First-principles data

Sr2LaGaO5 (space group Fmmm), Ga-site vanadium, growth conditions giving the lowest defect formation energy by r²SCAN with HSE06 band edges -> energy of defect formation with the Fermi level at the gap centre 0.58 eV
NaZnP (space group P4/nmm), Na-site Mg, growth conditions giving the lowest defect formation energy by r²SCAN with HSE06 band edges -> energy of defect formation with the Fermi level at the gap centre 1.03 eV
LuNbO4 (space group P2/c), vacancy on the Lu sublattice, growth conditions giving the lowest defect formation energy by r²SCAN with HSE06 band edges (remark: further charges may be stable) -> energy of defect formation with the Fermi level at the gap centre 2.49 eV
HgCd3Se4 (space group P-43m), vacancy on the Hg sublattice, growth conditions giving the lowest defect formation energy by r²SCAN+rVV10 with HSE06 band edges -> energy of defect formation with the Fermi level at the gap centre 1.85 eV
Ba4TiSb4 (space group P42/nmc), Sb-site Te, growth conditions giving the lowest defect formation energy by r²SCAN+rVV10 with HSE06 band edges (remark: further charges may be stable) -> energy of defect formation with the Fermi level at the gap centre 0.67 eV
Ba2InGaO5 (space group Imma), vacancy on the Ba sublattice, growth conditions giving the lowest defect formation energy by r²SCAN with HSE06 band edges (remark: further charges may be stable) -> energy of defect formation with the Fermi level at the gap centre 1.74 eV
Ta2Ni3S8 (space group Pbam), Cl on S's site, site 4h at 0.08 0.36 0.5, in the growth that favours it most by r²SCAN with HSE06 band edges (remark: further charges may be stable) -> energy of defect formation with the Fermi level at the gap centre 0.29 eV
arsenopyrite-type RhSb2, Sb-site Sn, 4e (0.16, 0.14, 0.83), under optimal growth conditions for forming this defect by r²SCAN with HSE06 band edges -> energy of defect formation with the Fermi level at the gap centre 0.24 eV